DFT results

DFT (PBEsol) predicts that SrBaAgBi in F4̄3m, No. 216 has a lowest zone-centre optic mode frequency (negative when imaginary) of 52.61 cm-1, an orientation-averaged linear thermal expansion coefficient αL(300 K) of 18.24 10⁻⁶/K, a Grüneisen constant γ at room temperature of 1.479, a constant-pressure heat capacity at room temperature of 101.08 J/(mol K) and an entropy at 298.15 K of 215.08 J/(mol K).
DFT (PBEsol) gives chalcopyrite-type CuPN₂ a lowest zone-centre optic mode frequency (negative when imaginary) of 118.7 cm-1, an orientation-averaged linear thermal expansion coefficient αL(300 K) of 6.543 10⁻⁶/K, a Grüneisen constant γ at room temperature of 1.563, a constant-pressure heat capacity at room temperature of 65.04 J/(mol K) and an entropy at 298.15 K of 63.36 J/(mol K).
r2SCAN meta-GGA predicts that B5N4P in I-4 has a lowest zone-centre optic mode frequency (negative when imaginary) of 513.4 cm-1, an orientation-averaged linear thermal expansion coefficient αL(300 K) of 2.481 10⁻⁶/K, a linear thermal expansivity normal to the c-axis at room temperature of 2.498 10⁻⁶/K, an αc at room temperature of 2.445 10⁻⁶/K, a Grüneisen constant γ at room temperature of 0.950 and a constant-pressure heat capacity at room temperature of 102.8 J/(mol K).
DFT (PBEsol) gives Ta₃Ga₂ in P4/mbm, No. 127 a lowest zone-centre optic mode frequency (negative when imaginary) of 81.82 cm-1, an orientation-averaged linear thermal expansion coefficient αL(300 K) of 6.878 10⁻⁶/K, a Grüneisen constant γ at room temperature of 1.719, a constant-pressure heat capacity at room temperature of 119.40 J/(mol K) and an entropy at 298.15 K of 165.15 J/(mol K).
PET-OMAD-S (machine-learned potential) predicts that PtIr₂ in P3̄m1, No. 164 has a lowest zone-centre optic mode frequency (negative when imaginary) of 82.31 cm-1, an orientation-averaged linear thermal expansion coefficient αL(300 K) of 7.176 10⁻⁶/K, a linear thermal expansivity normal to the c-axis at room temperature of 7.239 10⁻⁶/K, an αc at room temperature of 7.049 10⁻⁶/K, a Grüneisen constant γ at room temperature of 2.471 and a constant-pressure heat capacity at room temperature of 73.02 J/(mol K).
PET-OMAD-S (machine-learned potential) predicts that Ba₂CdWO₆ in I4/m, No. 87 has a lowest zone-centre optic mode frequency (negative when imaginary) of 45.87 cm-1, an orientation-averaged linear thermal expansion coefficient αL(300 K) of 11.33 10⁻⁶/K, a Grüneisen constant γ at room temperature of 1.788, a constant-pressure heat capacity at room temperature of 212.2 J/(mol K) and an entropy at 298.15 K of 273.3 J/(mol K).
r2SCAN meta-GGA predicts that otavite (CdCO3) in R-3c has a lowest zone-centre optic mode frequency (negative when imaginary) of 90.00 cm-1, an orientation-averaged linear thermal expansion coefficient αL(300 K) of 7.372 10⁻⁶/K, a Grüneisen constant γ at room temperature of 0.958, a constant-pressure heat capacity at room temperature of 80.90 J/(mol K) and an entropy at 298.15 K of 96.50 J/(mol K). When CdCO3 (R-3c) is measured, the linear thermal expansion coefficient is -2.13 10⁻⁶/K (along a), the heat capacity is 82.39 J/(mol K) (G0_2 (calcite type), 298.15 K) and the standard entropy is 25.2 cal/(mol K) (298 K).
DFT (PBEsol) predicts that In3PAsSb in P3m1 has a lowest zone-centre optic mode frequency (negative when imaginary) of 28.87 cm-1, an orientation-averaged linear thermal expansion coefficient αL(300 K) of 4.607 10⁻⁶/K, a linear thermal expansivity normal to the c-axis at room temperature of 4.658 10⁻⁶/K, an αc at room temperature of 4.505 10⁻⁶/K, a Grüneisen constant γ at room temperature of 0.542 and a constant-pressure heat capacity at room temperature of 142.08 J/(mol K).